compound & space group & system & theory & result & lab value \\
\hline
La$_{3}$RhZn$_{2}$ & P4/mmm, no. 123 & - & DFT-HSE06 & near-Fermi-level density of states (DOS, window half-width ≈ 0.4 eV) 0.709 states/eV per atom; Γ-point frequency of the computational cell's topmost phonon branch 131.2 cm-1 & - \\
Ni$_{10}$Al$_{2}$Se$_{3}$S & Amm2, no. 38 & - & rev-vdW-DF2 & near-Fermi-level density of states (DOS, window half-width ≈ 0.4 eV) 0.574 states/eV per atom; enthalpy of mixing ΔH$_{mix}$ from the I4/mmm end members Ni$_{5}$AlSe$_{2}$ and Ni$_{5}$AlS$_{2}$ -0.640 meV/atom & - \\
Pd2In3 & P-3m1 & (10-10) surface, ending in half a plane of In over PdIn & DFT-r2SCAN & mean of the two principal surface stresses (tension positive) 0.9 N/m & - \\
Li3Mg2ZnAs3 & Imm2 & - & DD-RSH-CAM with spin-orbit coupling & calculated band gap E$_{g}$ 1.9 eV & - \\
Ir$_{4}$Si$_{5}$ & P2$_{1}$/m, no. 11 & - & DFT-r2SCAN & N(E$_{F}$) with SOC 0.14 per eV per atom; E$_{coh}$ with spin-orbit coupling 6.12 eV per atom & - \\
RbCu$_{4}$Se$_{3}$ & P4/mmm, no. 123 & neutral vacant Rb site, μ_Rb at the Rb-rich limit & DFT-r2SCAN & formation energy before relaxation 2.50 eV; total magnetic moment change ΔM 0.0 μ_B & - \\
SiC & P3m1, no. 156 & +2% [1$\bar{1}$00] uniaxial strain & DFT-PBEsol & calculated minimum direct band gap 2.664 eV & unstrained SiC (cubic, F-43m): smallest direct gap 6.0 eV (300 K) \\
VMn3C & Pm-3m & - & DFT-r2SCAN & heat of formation -0.1 eV per atom & - \\
YbPtSb & F-43m & - & rMS-RPBEl & mean atomic volume 23 Å³/atom & - \\
Mg$_{8}$Pt & I4/mmm, no. 139 & - & DFT-r2SCAN & bulk modulus K 50 GPa & - \\
Ti$_{5}$Si$_{3}$Ge$_{2}$ & Cm, no. 8 & same cell size and shape as Sn$_{5}$Si$_{3}$Ge$_{2}$ & DFT-PBEsol & near-Fermi-level density of states (DOS, window half-width ≈ 0.2 eV) 1.161 states/eV per atom & - \\
YAsO$_{3}$ & R3m, no. 160 & calculated at 600 K & DFT-r2SCAN & cubic anharmonic force as a percentage of the harmonic force at classical thermal displacements 21; Γ$_{4ph}$ as a percentage of Γ$_{total}$ for heat-carrying phonons 16; Wigner coherence term as a percentage of total κ$_{L}$ 6 & - \\
WRhPt2 & Pmmn & - & DFT-r2SCAN & Drude plasma frequency 3.52 eV; rms Fermi velocity ⟨v_F²⟩^(1/2) 3.31 ×10⁵ m/s; ρ·λ 15.2 ×10⁻¹⁶ Ω m²; ω$_{p}$,min 2.27 eV; plasma frequency along the direction where it is highest 4.33 eV; product of resistivity and electron mean free path along the most favourable axis 11.4 ×10⁻¹⁶ Ω m² & - \\
TlGeICl2 & Cm & - & r²SCAN+rVV10 & 6s-projected electron count per Tl site in the occupied bands 2.0; occupied Tl 6s band centre relative to the VBM -5.42 eV; 6p-projected electron count per Tl site in the occupied bands 0.7; 4s-projected electron count per Ge site in the occupied bands 1.9; occupied Ge 4s band centre relative to the VBM -7.10 eV; 4p-projected electron count per Ge site in the occupied bands 1.7 & - \\
Pd$_{3}$BiSb$_{2}$ & Cmcm, no. 63 & - & DFT-r2SCAN & N(E$_{F}$) with SOC 0.45 per eV per atom & - \\
KTl2AsCl6 & R-3 & - & r²SCAN with spin–orbit coupling & spin-splitting energy ΔE (VB) 0.00 meV; spin-splitting parameter α of the valence band 0.00 eV Å; spin-orbit-induced spin splitting in the conduction band 0.00 meV; spin-splitting strength α in the conduction band 0.00 eV Å & - \\